Computed values

Q: What does PBEsol+DMFT give for Y3RhIn2Al3 [P-62m]?
A: The electronic heat capacity coefficient γ is 9.972 mJ/(mol K²).

Q: What does PBEsol+DMFT give for orthorhombic CoIrNb2 [#31]?
A: The electronic heat capacity coefficient γ is 5.900 mJ/(mol K²).

Task: estimate the PBEsol+DMFT result for Ta2CrIr [P4/mmm] (-3.6% biaxial strain in the (001) plane).
Answer: electronic heat capacity coefficient γ 6.300 mJ/(mol K²)

Q: What does PBEsol+DMFT give for cubic Co2Ta [#227]?
A: The electronic heat capacity coefficient γ is 17.283 mJ/(mol K²).

Task: estimate the PBEsol+DMFT result for cubic SnTi3 [#221].
Answer: electronic heat capacity coefficient γ 18.052 mJ/(mol K²)

Task: estimate the PBEsol+DMFT result for rhombohedral Ta2TiW4 [#166].
Answer: electronic heat capacity coefficient γ 18.144 mJ/(mol K²)

Task: estimate the PBEsol+DMFT result for orthorhombic CHfNTi [#25] (remark: doubtful: differences from other cells or methods may come from unequal k-meshes, smearings or other settings).
Answer: electronic heat capacity coefficient γ 6.648 mJ/(mol K²)

Task: estimate the PBEsol+DMFT result for rhombohedral CoPt3Se6 [#148].
Answer: electronic heat capacity coefficient γ 17.16 mJ/(mol K²)

Task: estimate the PBEsol+DMFT result for cubic GeNi7 [#225].
Answer: electronic heat capacity coefficient γ 79.344 mJ/(mol K²)

Q: What does PBEsol+DMFT give for tetragonal AlMoN2Ta2 [#129]?
A: The electronic heat capacity coefficient γ is 3.222 mJ/(mol K²).

Task: estimate the PBEsol+DMFT result for Z-phase CrNTa (+1% biaxial strain parallel to (100), zero out-of-plane strain).
Answer: electronic heat capacity coefficient γ 2.754 mJ/(mol K²)

Task: estimate the PBEsol+DMFT result for HfTaNbC3 [P3m1].
Answer: electronic heat capacity coefficient γ 4.110 mJ/(mol K²)

Task: estimate the PBEsol+DMFT result for rhombohedral Co4Rh [#166].
Answer: electronic heat capacity coefficient γ 68.45 mJ/(mol K²)

Q: What does PBEsol+DMFT give for a (100)-oriented tetragonal LaNiRhSi2 surface [#119] (t_film = 8.1 Å)?
A: The electronic heat capacity coefficient γ is 8.395 mJ/(mol K²).

Q: What does PBEsol+DMFT give for a (11-20)-oriented trigonal AlCoRh2 surface [#156] (t_film = 8.0 Å)?
A: The electronic heat capacity coefficient γ is 36.380 mJ/(mol K²).

Task: estimate the PBEsol+DMFT result for tetragonal AsCoZr [#129].
Answer: electronic heat capacity coefficient γ 7.323 mJ/(mol K²)